First-principles data

Ca2Ni3ZnAs4 [P-4m2] was studied in r2SCAN, where its electrons per atom (filled shells, As 4p) equals 4.1 and its band centre from the Fermi level (filled shells, As 4p) equals -4.07 eV.
Within HSE06, the C-Nb pair (CS–NbMo) in molybdenite (MoS2) [P6_3/mmc] is found to have a binding energy (positive if they attract) (C_S(0) + Nb_Mo(-1) → C_S–Nb_Mo(-1)) of -0.19 eV and a binding energy (positive if they attract) (C_S(-1) + Nb_Mo(-1) → C_S–Nb_Mo(-2)) of -0.74 eV.
Mg2 O3 Zn1 [Immm] (temperature: 300) was studied in r2SCAN, where its share of the heat-carrying phonons' scattering that is by four-phonon collisions at 300 K by the Boltzmann equation in r2SCAN equals 10.1 % and its free path beyond which half of the heat is carried at 300 K by the Boltzmann equation in r2SCAN equals 192.9 nm.
Within r2SCAN, Cu2 In1 La1 Si1 [P4/nmm] is found to have a shear modulus of 56.4 GPa, a Young's modulus of 141 GPa, a Poisson ratio of 0.25, a density of 7.12 g/cm³, a hydrostatic bulk modulus of 95.4 GPa and a universal anisotropy index of 0.18.
A N-for-O substitution (NO) in Bi6 O18 Te1 Ti3 [P1] (Wyckoff position 1a (0.39, 0.36, 0.41)) was studied in r2SCAN with HSE06 band edges, where its transition level above valence band (+1/0) equals 1.16 eV, its transition level below conduction band (+1/0) equals 2.59 eV, its transition level above valence band (0/-1) equals 1.47 eV and its transition level below conduction band (0/-1) equals 2.28 eV.
Na4HF3 [Pm-3m] was studied in r2SCAN + spin-orbit coupling, where its valence spin splitting equals 0.00 meV, its valence spin splitting coefficient α equals 0.00 eV Å, its conduction spin splitting equals 0.00 meV and its conduction spin splitting coefficient α equals 0.00 eV Å.
A vacant Ag site (VAg) in Ag1 In5 Se8 [P-42m] was studied in r2SCAN+rVV10 with HSE06 band edges (remark: further charges may be stable), where its transition level above valence band (0/-1) equals 0.51 eV and its transition level below conduction band (0/-1) equals 0.67 eV.
MnTi2Se6 [C2/m] was studied in r2SCAN+rVV10, where its elastic constant (C44) equals 30.2 GPa, its elastic constant (C55) equals 18.5 GPa, its elastic constant (C66) equals 20.8 GPa, its elastic constant (C15) equals 5.2 GPa, its elastic constant (C25) equals 6.6 GPa and its elastic constant (C35) equals 22.5 GPa.
pyrite-type RhSe2 [Pa-3] was studied in r2SCAN, where its density equals 7.83 g/cm³, its energy above competing phases equals 62 meV/atom, its cohesive energy equals 3.95 eV/atom and its states at Fermi level equals 0.74 per eV per atom. When it is measured, the density is 8.03 g/cm³ (pyrite, powder, experimental density).
Within r2SCAN+rVV10 shifted to the HSE06 gap, Cs2 I6 Na1 Nd1 [Fm-3m] is found to have an onset of direct absorption at 10 per μm of 4.37 eV, a direct absorption at 589 nm of 0.00 per μm and an efficiency of an ideal solar cell 0.5 μm thick by direct absorption of 0.0 %.
Within r2SCAN shifted to the HSE06 gap, F4 Li1 Zn1 [P2_1/c] is found to have a refractive index at long wavelengths of 2.19, an electronic permittivity of 4.80, a refractive index at 589 nm of 2.57, a birefringence at long wavelengths of 0.262, a birefringence at 589 nm of 0.663 and an onset of direct absorption at 1 per μm of 1.82 eV.
Ca1 Pd1 Sn6 [Amm2] was studied in r2SCAN, where its states at the Fermi level equals 0.42 per eV per atom.
Within the study of adsorption in HSE06 (starting from r2SCAN+rVV10's structures), the (110) facet of half-Heusler HfPtSn (slab: large) is found to have an adsorption energy of CO by HSE06 of -1.60 eV.
C2 In2 Mn1 Mo3 [P3m1] was studied in PET-OMat-S (machine-learned potential), where its formation energy equals 0.0 eV per atom.
Within r2SCAN+U, Ba1 Ca1 Cu1 F6 [Imma] is found to have a nearest neighbours (Cu–F) of 1.94 Å, a nearest neighbours (Ca–F) of 2.26 Å and a nearest neighbours (Ba–F) of 2.69 Å.
Within r2SCAN+rVV10, Pm-3m YMg(110) on P2_1/m ZrS3(001) is found to have a shortest distance across of 2.62 Å and an interface dipole of -0.84 eV.
Ir2 Ni1 Ta1 [P4/mmm] was studied in r2SCAN, where its site moments (Ta) equals -0.07 μB, its site moments (Ni) equals 0.47 μB and its site moments (Ir) equals 0.19 μB.
Within r2SCAN with HSE06 band edges, Al on Zn's site in Hg2CdZnS4 [I-42m] is found to have a transition level above valence band (+1/0) of 1.36 eV and a transition level below conduction band (+1/0) of 0.01 eV.
Within rVV10, Mo2 Pt2 Se7 Te1 [P3m1] (lattice fixed to that of Zr2Pt2Se7Te) is found to have a lowest optical phonon at the zone centre (negative if imaginary) of 13.16 cm⁻¹.
Cu2 S5 Sr2 U1 [C2/m] (+4.5% shear, axes [001] and [010]) was studied in HSE06, where its magnetic moment equals 0.2 μB per atom.
Al2 Ni6 Y3 [Im-3m] was studied in r2SCAN, where its field gradient Vzz (Y) equals 5.94 ×10²¹ V/m², its field gradient's asymmetry (Y) equals 0.00, its field gradient Vzz (Ni) equals -2.83 ×10²¹ V/m², its field gradient's asymmetry (Ni) equals 0.17, its quadrupole coupling size (Ni) equals 11.1 MHz and its highest NQR line (Ni) equals 5.57 MHz.
S7 Sn4 Te1 [R3m] (lattice fixed to that of Mo4TeS7) was studied in r2SCAN+rVV10, where its mean distance to the nearest neighbour equals 2.410 Å and its mean distance from the Sn site to its 6 nearest neighbours equals 2.774 Å.
Within r2SCAN, a-W0.75Al0.18Ta0.07 (remark: a learned potential made the glass; some cells are partly ordered) is found to have a Kubo-Greenwood resistivity at 300 K of 168 μΩ cm.
Within HSE06, the O-O pair (O_i–O_i) in 4H-SiC (remark: O_i–O_i(+2) can rearrange into a lower defect) is found to have a transition level above valence band (+2/0) of 0.53 eV and a transition level below conduction band (+2/0) of 2.61 eV.